Q: What does r2SCAN+U give for Ti$_6$Ca$_6$GeF$_{40}$ in #2?
A: The net magnetic moment μ is 0.00 μB/atom.

Q: What does r2SCAN give for K5Ba2MnSi2 in Amm2?
A: The atomic volume is 51.7 Å³ per atom.

Q: What does PBE give for rocksalt zirconium(IV) carbide (+3% uniaxial strain parallel to [110])?
A: The mean density of states in a window of roughly ±0.2 eV centred on E$_F$ is 0.152 states/eV per atom, the mean Fermi speed is 5.416 10⁵ m/s, the directionally averaged bare plasma frequency is 3.209 eV, the orientationally averaged ρλ figure of merit is 30.88 10⁻¹⁶ Ω m², the energy relative to the unstrained structure is 13.51 meV/atom and the σ (uniaxial, tension positive) is 10.80 GPa.

Q: What does HSEsol give for Cs2Ba3GeCl4 in Cmmm?
A: The net magnetic moment μ is 0.00 μB/atom.

Task: estimate the PET-OMAD-S (machine-learned potential) result for palladium ditelluride (PdTe$_2$) in #164 (remark: without LO-TO splitting).
Answer: maximum zone-center phonon frequency (no LO-TO splitting) 180 cm⁻¹

Task: estimate the PBE+D3(BJ) result for AlGaN$_2$ in #160.
Answer: computed smallest valence-to-conduction band gap at the same k-point 2.562 eV

Q: What does WC give for In substituting for Ge in Zn2SnGeO6 in R3 (1 in 4)?
A: The computed widest gap in the density of states around E$_F$ is 1.099 eV and the computed E$_{LUMO}$ − E$_{HOMO}$ is 0.000 eV.

Q: What does MEAM (force field) give for hexagonal close-packed elemental rhodium (+0.8% uniaxial strain parallel to [11-20])?
A: The energy relative to the unstrained structure is 1.127 meV/atom and the σ (uniaxial, tension positive) is 3.253 GPa.

Task: estimate the PBE result for K4Cl3F in Pm-3m.
Answer: mean electronic dielectric constant ε$_∞$ 2.193, polarization-averaged long-wavelength refractive index 1.481 and optical anisotropy Δn (n$_e$ − n$_o$) 0.000

Q: What does HSE06 give for Cu$_2$Cs$_3$Br$_2$Cl$_3$ in #155?
A: The computed direct band gap is 3.88 eV.

Q: What does PET-OMAD-S (machine-learned potential) give for γ-copper monobromide?
A: The longitudinal sound velocity v$_l$ (polycrystalline) is 3.525 km/s, the isotropic aggregate V$_S$ is 1.365 km/s and the Debye temperature derived from elastic moduli is 164.9 K.
As measured, CuBr (F-43m) has a longitudinal speed of sound of 3.33 km/s (single crystal, low temperature, resonant Brillouin scattering) and a Debye temperature of 207 K (300 K).

Q: What does r2SCAN give for InAuY in #189?
A: The room-temperature resistivity is 37.3 uOhm cm.